According to r²SCAN, the N–Na complex (N_O–Na_i) in alpha-quartz SiO2 in P3_221 (remark: the host may rearrange around N_O–Na_i(-2); some electrons of N_O–Na_i(-2) may be the host's own) has a metastable transition level above valence band (-1/-2) of 5.94 eV.